Calculated properties

1. Ru2Si deposited on Si (111): r2SCAN with HSE06 band edges n-type barrier height 0.660 eV, p-type barrier height 0.459 eV
2. P63/mmc La(0001) on Pmn21 Cu2HgSiS4(010): r2SCAN+rVV10 with HSE06 band edges (remark: this method failed a lab check: a barrier's change between two metals on one substrate) n-type barrier height 0.90 eV, p-type barrier height 0.74 eV
3. monolayer α-In2Se3 (octahedral In down) on Mo(111): r2SCAN+rVV10 with HSE06 band edges (remark: the sheet didn't stay whole; this method failed a lab check: a barrier's change between two contacts, against spectra) n-type barrier height 0.116 eV, p-type barrier height 1.422 eV
4. body-centered cubic Mo (100) deposited on rhombohedral B (01-12): r2SCAN+rVV10 with HSE06 band edges (remark: this method failed a lab check: a barrier's change between two metals on one substrate) n-type barrier height 1.26 eV, p-type barrier height 0.792 eV
5. bct In (101) deposited on tetragonal ScPO4 (100): r2SCAN+rVV10 with HSE06 band edges (remark: this method failed a lab check: a barrier's change between two metals on one substrate) n-type barrier height 1.64 eV, p-type barrier height 5.07 eV
6. Mg deposited on GaSb (110): r2SCAN with HSE06 band edges (remark: this method failed a lab check: a barrier's change between two contacts on one III–V crystal; this method failed a lab check: a barrier's change between two nitrides or other such compounds on Si or Ge) n-type barrier height 0.34 eV, p-type barrier height 0.20 eV [lab value: Mg on GaSb: Schottky barrier for electrons = 0.3 eV (300 K, n-type; average where reported values spread)]
7. PtGa2 on ZnTe(110): r2SCAN with HSE06 band edges (remark: this method failed a lab check: a barrier's change between two contacts on one III–V crystal; this method failed a lab check: a barrier's change between two nitrides or other such compounds on Si or Ge) n-type barrier height 1.17 eV, p-type barrier height 0.79 eV
8. 1L-SnSe contacted by Al (111): r2SCAN+rVV10 with HSE06 band edges (remark: this method failed a lab check: a barrier's change between two contacts, against spectra) n-type barrier height 0.618 eV, p-type barrier height 0.927 eV
9. Mo8P5 deposited on InGaAs2 (001): r2SCAN with HSE06 band edges (remark: this method failed its lab check) n-type barrier height -0.01 eV, p-type barrier height 0.53 eV
10. cubic ScSb (100) deposited on hexagonal LaSeF (10-14), lattice match 2: r2SCAN+rVV10 with HSE06 band edges (remark: this method failed a lab check: a barrier's change between two metals on one substrate) n-type barrier height 0.391 eV, p-type barrier height 2.06 eV
11. Sb deposited on GaP (110): r2SCAN with HSE06 band edges (remark: this method failed a lab check: a barrier's change between two contacts on one III–V crystal; this method failed a lab check: a barrier's change between two nitrides or other such compounds on Si or Ge) n-type barrier height 1.13 eV, p-type barrier height 1.11 eV
12. body-centered cubic Mo (100) deposited on hexagonal GaN (10-10): r2SCAN+rVV10 with HSE06 band edges (remark: this method failed a lab check: a barrier's change between two metals on one substrate) n-type barrier height 1.16 eV, p-type barrier height 2.04 eV
13. LaB6 on InAlP2(001): r2SCAN with HSE06 band edges (remark: this method failed its lab check) n-type barrier height 0.83 eV, p-type barrier height 1.40 eV
14. I4/mcm Ta2Ni(101) on I-42d CuGaS2(101): r2SCAN+rVV10 with HSE06 band edges (remark: this method failed a lab check: a barrier's change between two metals on one substrate) n-type barrier height 0.87 eV, p-type barrier height 1.31 eV
15. TiSi2 (001) [Fddd] deposited on tetragonal SnF4 (001): r2SCAN+rVV10 with HSE06 band edges (remark: this method failed a lab check: a barrier's change between two metals on one substrate) n-type barrier height 0.0831 eV, p-type barrier height 5.46 eV
16. orthorhombic Y3Ge5 (010) deposited on monoclinic Ta2O5 (100): r2SCAN+rVV10 with HSE06 band edges (remark: this method failed a lab check: a barrier's change between two metals on one substrate) n-type barrier height 0.35 eV, p-type barrier height 4.34 eV
17. C49-TiSi2 deposited on Si (110), with segregated As: r2SCAN with HSE06 band edges (remark: this method failed its lab check) n-type barrier height 0.37 eV, p-type barrier height 0.75 eV
18. Pm-3m MgPd(100) on P21 HfZrO4(001) [ferroelectric hafnia (100)]: r2SCAN+rVV10 with HSE06 band edges (remark: this method failed a lab check: a barrier's change between two metals on one substrate) n-type barrier height 1.00 eV, p-type barrier height 4.72 eV
19. La deposited on AlAs (001): r2SCAN with HSE06 band edges (remark: this method failed a lab check: a barrier's change between two contacts on one III–V crystal; this method failed a lab check: a barrier's change between two nitrides or other such compounds on Si or Ge) n-type barrier height 0.25 eV, p-type barrier height 1.75 eV
20. Pm-3m TbHg(100) on Fd-3m Ge(100): r2SCAN+rVV10 with HSE06 band edges (remark: this method failed a lab check: a barrier's change between two metals on one substrate; 4f levels left out) n-type barrier height 0.68 eV, p-type barrier height -0.01 eV
21. cubic LiZn (111) deposited on cubic ZnS (110): r2SCAN+rVV10 with HSE06 band edges (remark: this method failed a lab check: a barrier's change between two metals on one substrate) n-type barrier height 1.28 eV, p-type barrier height 2.12 eV
22. PtGe deposited on diamond (111): r2SCAN with HSE06 band edges (remark: this method failed its lab check) n-type barrier height 4.51 eV, p-type barrier height 0.78 eV
23. In (101)/LiNbO3 (11−20) (lithium niobate type) interface: r2SCAN+rVV10 with HSE06 band edges n-type barrier height 0.524 eV
24. substitutional Sn on the Ge/Si site at the NiSi0.5Ge0.5(010)/Si0.5Ge0.5(001) interface, incorporated dose: 1.62x10^14 at/cm2: r2SCAN (remark: an idealized interface; this method failed its lab check) Schottky barrier height for electrons 0.51 eV, Schottky barrier height for holes 0.09 eV
25. MoP deposited on β-Ga2O3 (100): r2SCAN with HSE06 band edges (remark: this method failed its lab check) n-type barrier height 1.30 eV, p-type barrier height 2.88 eV
26. 1L-MoTe2 contacted by Sb (01-12): r2SCAN+rVV10 with HSE06 band edges (remark: this method failed a lab check: a barrier's change between two contacts, against spectra) n-type barrier height 0.603 eV, p-type barrier height 0.773 eV
27. P-6m2 ZrTe(10-10) on I-42d MgSiAs2(101): r2SCAN+rVV10 with HSE06 band edges (remark: this method failed a lab check: a barrier's change between two metals on one substrate) n-type barrier height 1.22 eV, p-type barrier height 0.540 eV
28. TiAl deposited on Cd2SeTe (110): r2SCAN with HSE06 band edges (remark: this method failed a lab check: a barrier's change between two contacts on one III–V crystal; this method failed a lab check: a barrier's change between two nitrides or other such compounds on Si or Ge) n-type barrier height -0.44 eV, p-type barrier height 1.54 eV
29. a-Hf0.6Sc0.4O1.31N0.33/4H-SiC heterojunction: r2SCAN with hybrid band edges (remark: a learned potential made the glass; this method failed a lab check: barrier for electrons) electron tunneling barrier 0.143 eV
30. Pt2Si on Si(110): r2SCAN with HSE06 band edges (remark: this method failed its lab check) n-type barrier height 0.72 eV, p-type barrier height 0.40 eV [lab value: Pt2Si on Si: Schottky barrier for electrons = 0.78 eV (n-type)]
31. Fm-3m AcH2(110) on I-42d ZnGeAs2(101): r2SCAN+rVV10 with HSE06 band edges (remark: this method failed a lab check: a barrier's change between two metals on one substrate) n-type barrier height 0.428 eV, p-type barrier height 0.594 eV
32. 1L-SnSe contacted by Sb (0001): r2SCAN+rVV10 with HSE06 band edges (remark: this method failed a lab check: a barrier's change between two contacts, against spectra) n-type barrier height 0.823 eV, p-type barrier height 0.722 eV